First-principles data

Compound, Space group, Method, Formation energy relative to the convex hull [meV per atom], Cohesion energy [eV/atom], Density ρ [g/cm^3]
CdZrBr₆, No. 163, r²SCAN+rVV10, 6, 3.40, 4.58